Calculated properties

tetragonal Fe2NiPt3 (P4/mmm) by r²SCAN with spin–orbit coupling -> orbital moment per Ni atom (M ∥ c) 0.080 μ_B